DFT results

## Mg4Sb2O9 [P-3c1], interstitial H
DD-RSH-CAM results
remark: further charges may be stable
transition level (+/−) above E_v: 5.76 eV
transition level (+/−) below E_c: 0.90 eV

## skutterudite LaFe₄As₁₂
r²SCAN results
magnetic polarization J: 0.039 T
electron spin polarisation at ε_F: -97 %
lab value: saturation moment per atom = 0.00353 μB (filled skutterudite)

## Zr₃ZnIn₂ [P4/mmm]
r²SCAN results
remark: metallic, and in good metals electrons carry most of the heat
electronic thermal conductivity from the Wiedemann–Franz law at 300 K: 23 W m⁻¹ K⁻¹
bulk/shear modulus ratio: 2.00
P-wave velocity V_P: 4.74 km/s
speed of sound (transverse waves): 2.60 km/s
average speed of sound: 2.90 km/s
T_Debye: 314 K
theoretical minimum κ_L: 0.73 W m⁻¹ K⁻¹

## Pd₂AgZn₉ [P4/mmm]
r²SCAN results
unscreened plasma frequency: 7.91 eV
Fermi velocity v_F (rms): 11.7 ×10⁵ m/s
ρλ: 9.57 ×10⁻¹⁶ Ω m²
plasma frequency along the direction where it is lowest: 7.67 eV
max. plasma freq.: 8.02 eV
electrical resistivity times electron mean free path (ρ·λ) for transport along the best axis: 9.34 ×10⁻¹⁶ Ω m²

## K2NiF4-type Sr₂HfO₄, holes
HSE06 with spin–orbit coupling results
max. power factor/τ (T = 300 K): 15 ×10¹⁰ W/(m K² s)
max. power factor/τ (T = 600 K): 34 ×10¹⁰ W/(m K² s)
max. power factor/τ (T = 900 K): 44 ×10¹⁰ W/(m K² s)

## SrCaPtAg [Amm2]
r²SCAN results
hyperbolic bandwidth: 0.00 eV
average imaginary part of the interband relative permittivity (800–2500 nm): 13

## Tl2Np2O7 [C2/m]
r²SCAN results
m_e* along a: 1.6 m₀
m_e*[010]: 3.4 m₀

## Ag₈RuSb₇S₈ [P1]
r2SCAN+rVV10 results
remark: the magnetic order is undecided
maximum magnetic moment on an individual atom: 0.59 Bohr magnetons
magnetic polarization J: 0.02 T
FM stabilisation energy against the most favourable competing order: 0.0 meV per magnetic atom

## KTlHgF₆ [P312]
r²SCAN results
average Bader charge of K: 0.92 e
average Bader charge of Tl: 1.93 e
average Bader charge of Hg: 1.33 e
average Bader charge of F: -0.70 e

## Zr₄N₅Te [P3̄m1]
r²SCAN results
heat of formation: -1.57 eV/atom

## Ag₂LaYSe₄ [P2/m], on the lattice of Na2LaYSe4
HSE06 results
theoretical E_g: 2.52 eV

## InV₂Cl₆ [P3̄1m]
r2SCAN+U+rVV10 results
nearest-neighbour V–Cl distance: 2.47 Å
nearest-neighbour In–Cl distance: 2.82 Å